monoclinic BiCu2Se3 [Cc] was studied in r²SCAN+rVV10, where its formation energy equals -0.21 eV/atom.

tetragonal ScAu5Si [P4/mmm] was studied in MACE-MPA-0 (machine-learned potential), where its formation energy equals -0.33 eV/atom.

zero-dimensional perovskite Cs4PbBr6 [R-3c] was studied in DFT-r2SCAN, where its formation energy equals -1.81 eV/atom.

Na2Ag2Br3I [P4/mmm] was studied in r²SCAN+SOC, where its formation energy equals -1.13 eV/atom.

orpiment (As2S3) [P21/c] was studied in rev-vdW-DF2, where its formation energy equals -0.22 eV/atom. Experiment gives it a formation enthalpy of -88.7 kJ/mol (orpiment, single crystal, 298 K).

hexagonal ordered Sr0.5Ca0.5Pt [P-6m2] was studied in DFT-r2SCAN, where its formation energy equals -0.92 eV/atom.

Within DFT-r2SCAN, tetragonal AuCuHgSnS4 [I-4] is found to have a formation energy of -0.28 eV/atom.

Within r²SCAN+rVV10, SrCd2Sb2 [P-3m1] is found to have a formation energy of -0.64 eV/atom.

Within DFT-HSE06, LaYRhCu [Amm2] (remark: doubtful: it includes the strain energy of another functional's geometry) is found to have a formation energy of -0.58 eV/atom.

Dy3Cu3Sb4 [I-43d] was studied in DFT-r2SCAN, where its formation energy equals -0.84 eV/atom.

monoclinic VW3S4Te4 [Pm] was studied in r²SCAN+D3(BJ), where its formation energy equals -0.52 eV/atom.

orthorhombic W3O5 [Cmcm] was studied in DFT-r2SCAN, where its formation energy equals -1.66 eV/atom.

monoclinic Ti4CO [P2/m] was studied in MACE-MPA-0 (machine-learned potential), where its formation energy equals -1.30 eV/atom.

Within DFT-PBEsol, NaTl-type LiIn is found to have a formation energy of -0.30 eV/atom.

triclinic BiMnVO5 [P-1] was studied in r²SCAN+U, where its formation energy equals -2.08 eV/atom.

A random alloy of Nb3Sn0.5Rh0.5 [Pm-3n] was studied in DFT-r2SCAN, where its formation energy equals -0.25 eV/atom.